Calculated properties

Sn2SiS4 in P2_1/m | r2SCAN+rVV10 | E_above_hull 30 meV/atom | cohesive energy of the solid 4.03 eV per atom | density 3.87 g/cm^3 | E_form (SOC) -0.588 eV per atom [lab value: Sn2SiS4 (monoclinic, P21/c): density = 3.869 g/cm³ (X-ray density)]
Gd3YO6 in R-3 | DFT (r2SCAN) | E_above_hull 15 meV/atom | cohesive energy of the solid 7.07 eV per atom | density 7.00 g/cm^3